Compound & Symmetry & System & Theory & Remark & Calculated electronic band gap [eV] & observed \\
\hline
ZnTi$_{4}$N$_{2}$ & P6$_{3}$/mmc, #194 & - & r²SCAN & - & 0.0 & - \\
Ba2PtGa & R3m & (11-20) surface, 9.0 Å film & HISS & - & 0.0 & - \\
CaTiO$_{3}$ (calcium titanium oxide) & P2$_{1}$/c, #14 & - & HSE & - & 5.3 & CaTiO3 (Pnma): band gap = 3.5 eV (powder) \\
Be$_{2}$MgAs$_{2}$ & P-3m1, #164 & - & HSE & - & 1.0 & - \\
PdCs$_{2}$Se$_{2}$ & Immm, #71 & keeping the Cs$_{2}$PdS$_{2}$ lattice & GGA-PBEsol & - & 0.8 & - \\
Pt2TeSeS2 & P3m1 & superlattice, 1/1 stacking & LDA & - & 0.0 & - \\
C15 Laves phase V$_{2}$Ta & - & (111) biaxial strain, ε = -1.6% & SCAN+rVV10 & - & 0.0 & unstrained V2Ta (C-15, Fd-3m): band gap = 0 eV (a metal, no gap) \\
Co$_{2}$OBr$_{2}$ & Fddd, #70 & - & r2SCAN+rVV10 & - & 1.2 & - \\
V$_{2}$FeS$_{4}$ & C2/m, #12 & - & r²SCAN & - & 0.0 & - \\
CuKS & Cmcm, #63 & - & r2SCAN0 & - & 2.5 & - \\
NbS$_{2}$ (niobium disulphide) & P-6m2, #187 & free-standing 2D crystal, 3-layer-thick film & HSEsol & - & 0.0 & bulk NbS2 (phase not stated): band gap = 0 eV (a metal, no gap) \\
Ga$_{2}$MgSi$_{2}$ & I4/mmm, #139 & keeping the MgGa$_{2}$Al$_{2}$ lattice & HSE & - & 0.0 & - \\
W$_{3}$MoTa & I4mm, #107 & - & rMS-RPBEl & - & 0.0 & - \\
Sn$_{2}$Cs$_{2}$O$_{3}$ & R-3m, #166 & - & HSE & - & 1.7 & - \\
MgZnSe2 & R3m & - & HSE & - & 2.8 & - \\
MgCd$_{5}$S$_{4}$Te$_{2}$ & P3m1, #156 & - & HSE & - & 0.8 & - \\
Mo$_{3}$NiLi$_{2}$N$_{6}$ & P6$_{3}$22, #182 & - & r²SCAN & - & 0.0 & - \\
Sr$_{2}$OTe & P4/nmm, #129 & at 6 GPa & B3LYP & - & 3.1 & - \\
Pb$_{4}$S$_{2}$SeTe & R3m, #160 & - & HSE & - & 0.9 & - \\
V$_{3}$O$_{7}$ (trivanadium heptoxide) & I4/mmm, #139 & - & r2SCAN+U & - & 0.0 & - \\
AlLiSi & F-43m, #216 & - & HSE & - & 0.5 & - \\
HfZrSe6 & Pm & - & HSE & - & 1.0 & - \\
Zn$_{2}$HgSeS$_{2}$ & Cmc2$_{1}$, #36 & - & DD-RSH-CAM with spin-orbit coupling & - & 2.4 & - \\
GeSiO$_{4}$ & I-4, #82 & - & HSE & - & 6.8 & - \\
Ga$_{2}$In$_{3}$AsP$_{4}$ & R3m, #160 & - & HSE & - & 0.9 & - \\
Fe$_{2}$HfGe & Fm-3m, #225 & - & HSE & - & 1.7 & - \\
NbLi$_{2}$AsO$_{6}$ & R-3, #148 & - & r2SCANh & - & 4.1 & - \\
SiAsTe$_{3}$ & R-3, #148 & - & HSE & - & 1.0 & - \\
SmPd2Al3 & P6/mmm & - & r²SCAN & 4f levels left out & 0.0 & - \\
ZnInGaO$_{4}$ (indium gallium zinc oxide) & R3m, #160 & - & GW (G0W0 from r2SCAN) & - & 3.5 & ZnInGaO4 (phase not stated): band gap = 3.4 eV \\
Ti$_{8}$C$_{4}$N$_{3}$ & C2/m, #12 & - & r²SCAN & - & 0.0 & - \\
G-phase Al$_{12}$Mn & - & - & r²SCAN & - & 0.0 & - \\